formula, space group, case, method, remark, result, experiment
cubic gallium nitride, -, 2p3/2 core orbital of gallium, HSE06 hybrid DFT, -, core-level-to-VBM binding energy difference 1112.37 eV, -
BaCeV₂O₈, P-3m1, -, r2SCAN meta-GGA, -, distance to the convex hull 30 meV atom⁻¹; cohesive energy per atom 6.21 eV atom⁻¹; volumetric mass density 3.93 g/cm^3, -
BaAg₂SnSe₄, I222, calculated at 300 K, r2SCAN+rVV10, -, median mean free path of heat carriers 14 nm; median vg of heat-carrying phonons 1.4 km s⁻¹; τ_median of heat-conducting phonons 8.6 ps, -
CsKSb₂O₄, C2, -, HSE06 hybrid DFT, -, calculated energy band gap 3.36 eV, -
Si₃₂As₂₄Se₄₄ glass, -, -, r2SCAN+rVV10, a learned potential made the glass; its conductivities tend to be high, Cahill-Pohl minimum thermal conductivity at 300 K 0.33 W m⁻¹ K⁻¹; high-T Cahill-Watson-Pohl minimum thermal conductivity 0.34 W m⁻¹ K⁻¹; longitudinal acoustic (LA) sound velocity vLA 2.70 km s⁻¹; shear sound velocity 1.51 km s⁻¹, -
Hf₄ZnAl, C2/m, -, r2SCAN meta-GGA, -, reflectivity (450 nm) 58 %; reflectivity (550 nm) 55 %; reflectivity (633 nm) 55 %; reflectivity (650 nm) 55 %, -
ScRh₃B₄, P6₃/m, -, r2SCAN meta-GGA, -, reflectivity (450 nm) 51 %; reflectivity (550 nm) 53 %; reflectivity (633 nm) 57 %; reflectivity (650 nm) 58 %, -
BaAtF, P4/nmm, -, r2SCAN+rVV10, -, distance to the convex hull 0.0 meV atom⁻¹; volumetric mass density 6.72 g/cm^3; formation energy with SOC -3.016 eV atom⁻¹, -
Zr₂Se, P-3m1, -, GFN1-xTB (tight binding), -, calculated energy band gap 0.00 eV, -
HfRhCu₂, I4/mmm, -, r2SCAN meta-GGA, -, reflectivity (450 nm) 54 %; reflectivity (550 nm) 50 %; reflectivity (633 nm) 49 %; reflectivity (650 nm) 48 %, -
Ra₂LuSbO₆, Fm-3m, -, r2SCAN meta-GGA, -, zz component of the Ra electric-field-gradient tensor in its principal axis system 0.00 ×10²¹ V/m²; zz component of the Lu electric-field-gradient tensor in its principal axis system 0.00 ×10²¹ V/m²; zz component of the Sb electric-field-gradient tensor in its principal axis system 0.00 ×10²¹ V/m²; zz component of the O electric-field-gradient tensor in its principal axis system 8.10 ×10²¹ V/m²; ηQ(O) 0.00; magnitude of CQ(O) 5.01 MHz, -
Be₂Cm₂GeO₇, P-42₁m, -, r2SCAN meta-GGA, -, total magnetic moment 0.00 μB per formula unit, -
MgBeSe₂, I-42d, mobile holes (h⁺), r2SCAN + spin-orbit coupling, -, S at carrier concentration 1e+18 cm⁻³ and T = 600 K 652 μV K⁻¹; S at carrier concentration 1e+19 cm⁻³ and T = 600 K 454 μV K⁻¹; S at carrier concentration 1e+20 cm⁻³ and T = 600 K 265 μV K⁻¹; S at carrier concentration 1e+21 cm⁻³ and T = 600 K 112 μV K⁻¹, -
Lu₃Ni₆Si₂, Im-3m, -, r2SCAN meta-GGA, -, electron population outside the atomic regions per formula unit 0.15, -
Ta4CN3, Pm-3m, -, r2SCAN meta-GGA, -, "spin polarization of the current (negative for minority spin) 0.00 %; minimum plasma frequency over all directions 9.66 eV; maximum directional plasma frequency ωp,max 9.66 eV; resistivity–MFP product 5.4 10⁻¹⁶ Ω m²; ρ × λ (best axis) 5.4 10⁻¹⁶ Ω m²; resistivity scaling figure of merit ρ0 × λ (worst axis) 5.4 10⁻¹⁶ Ω m²", -
LiSr₄TaNb₂O₁₂, I4/mmm, -, GW (G₀W₀@r2SCAN), -, calculated energy band gap 4.24 eV, -
tellurium (Te), Pm-3m, -, GW (G₀W₀@PBEsol), -, calculated energy band gap 0.00 eV, "Te (P3121): band gap 0.33 eV (0 K, direct)"
SrV₂O₂F₈, C2/m, electrons in the conduction band, r2SCAN + spin-orbit coupling, "The electrons are so heavy that they may hop rather than move in bands, which the calculation assumes", maximum power factor divided by relaxation time at 300 K 5.7 ×10¹⁰ W/(m K² s); maximum power factor divided by relaxation time at 600 K 4.2 ×10¹⁰ W/(m K² s); maximum power factor divided by relaxation time at 900 K 3.0 ×10¹⁰ W/(m K² s), -
LaNiAs, P6₃/mmc, at the lattice parameters of LaNiSb, PBEsol+DMFT, -, largest paramagnetic-state d-shell local moment at long times 0.057 Bohr magnetons; largest instantaneous d-shell magnetic moment 0.989 Bohr magnetons; mass enhancement m*/m 1.195, -
calcium heptafluorotantalate (CaTaF₇), P2₁/m, -, r2SCAN meta-GGA, -, distance to the convex hull 14 meV atom⁻¹; cohesive energy per atom 5.58 eV atom⁻¹; volumetric mass density 5.41 g/cm^3; formation energy with SOC -3.776 eV atom⁻¹, -
β-yttrium disilicate, C2/m, hydrogen at an interstitial site (Hᵢ), DD-RSH-CAM, -, (+1/−1) charge transition level above the VBM 5.80 eV; (+1/−1) charge transition level below the CBM 2.83 eV, -
"Al₀.₆₈₇₅Ga₀.₃₁₂₅As₀.₅₆₂₅P₀.₄₃₇₅/GaP₀.₁₈₇₅As₀.₈₁₂₅ interface, pseudomorphic on AlAs₀.₆₂₅P₀.₃₇₅(001)", -, -, HSE06 + spin-orbit coupling, -, conduction band offset Ec(second layer) − Ec(first layer) 0.107 eV; valence band offset Ev(first layer) − Ev(second layer) -0.530 eV; calculated band gap of the first layer 1.997 eV; calculated band gap of the second layer 1.574 eV, -
Na3TeF, Pm-3m, "temperature: 300, mass of: F, mass: 1.0", "Boltzmann equation in PET-MAD, on a structure that the potential relaxed and DFT didn't, with F's mass set to 1", -, "wave-like tunneling fraction of κL at 300 K from the Boltzmann transport equation with a machine learning potential and one element's atomic mass altered 4.00 %; 4ph share of the total scattering rate of heat-carrying phonons at 300 K (phonon BTE with an ML potential, mass substitution on one element) 17.0 %; κ-weighted median phonon MFP at 300 K with mass substitution on one element (Boltzmann transport, ML force field) 10.4 nm; lattice thermal conductivity along the a axis at 300 K from the Boltzmann transport equation using a machine learning interatomic potential, with the mass of one element altered 3.21 W m⁻¹ K⁻¹; κL along b at 300 K (BTE, MLIP, one element's mass modified) 3.21 W m⁻¹ K⁻¹; c-axis lattice thermal conductivity κl at T = 300 K from Boltzmann transport with a machine-learning force field (MLFF) and a modified mass for one atomic species 3.21 W m⁻¹ K⁻¹", -
ScZr2Sb, I-4, -, r2SCAN meta-GGA, -, formation energy per atom -0.61 eV atom⁻¹, -
Nb₇Te₁₂, C2/m, -, r2SCAN+rVV10, -, 44 component of the elastic stiffness tensor in Voigt notation 17.5 GPa; 55 component of the elastic stiffness tensor in Voigt notation 17.6 GPa; 66 component of the elastic stiffness tensor in Voigt notation 43.0 GPa; 15 component of the elastic stiffness tensor in Voigt notation 0.2 GPa; 25 component of the elastic stiffness tensor in Voigt notation -0.2 GPa; 35 component of the elastic stiffness tensor in Voigt notation 0.5 GPa, -
CoCu₈, I4/mmm, "(110) slab, 10.6 Å slab", DFT-LDA, -, work function 4.72 eV, -
TiBi, P6₃/mmc, -, r2SCAN meta-GGA, -, 400–700 nm absorption cross section per volume of a sphere in water in the small-particle limit 12 μm²/μm³; 700–1350 nm absorption cross section per volume of a sphere in water in the small-particle limit 5.2 μm²/μm³, -
MgAu2HF11, P21/c, -, r2SCAN+rVV10, -, hole density-of-states effective mass 10 mₑ; valence band effective density of states Nv at 300 K 8.1e+20 cm^-3; energy separation ΔE to the next valence band 0.00 eV, -
Ca₂Ag₂Al, Immm, -, r2SCAN meta-GGA, -, zz component of the Al electric-field-gradient tensor in its principal axis system 0.97 ×10²¹ V/m²; ηQ(Al) 0.32; magnitude of CQ(Al) 3.44 MHz; highest zero-field quadrupole resonance frequency of the Al nuclei 1.01 MHz, -
Na₂CrHf₂S₆, C2/m, -, r2SCAN meta-GGA, -, Bader partial charge averaged over Na sites 0.87 e; Bader partial charge averaged over Cr sites 1.27 e; Bader partial charge averaged over Hf sites 2.26 e; Bader partial charge averaged over S sites -1.25 e, -
Pt₅Ga, P-62m, -, DFT (PBEsol), -, calculated energy band gap 0.00 eV, -
D022 HfGa₃, -, -, r2SCAN meta-GGA, -, net spin moment 0.00 μB/atom, -